First-principles data

- rhombohedral C4Cl3CoO4Si (space group #146), under 1.5 GPa pressure: HSE06+BSE energy of the first bright exciton 3.269 eV, real part of the complex refractive index at 589 nm with excitonic effects 1.894
- BaNiF6 (space group R-3): G0W0+BSE energy of the first bright exciton 3.187 eV
- orthorhombic ditantalum pentoxide (Ta2O5) (space group #65), shear strain of +5.4% between the [100] and [010] directions: HSE06+BSE energy of the first bright exciton 4.039 eV, real part of the complex refractive index at 589 nm with excitonic effects 2.322; vs measured: unstrained Ta2O5 (phase not stated): refractive index 2.24 (single crystal, at 514.5 nm)